{"formula": "Zn3SrSb3", "sg": "R-3", "xc": "r2SCAN+rVV10", "elastic constant (C15) [GPa]": -7.2}